## Ta2MoO6 in P42/mnm
r²SCAN+U shifted to the HSE06 gap results
static index of refraction (electronic only): 2.63
high-frequency dielectric constant: 6.94
refractive index at a wavelength of 589 nm: 2.90
birefringence in the long-wavelength limit: 0.783
birefringence at 589 nm: 1.109
photon energy hν at the 1 per micron onset of direct absorption: 1.63 eV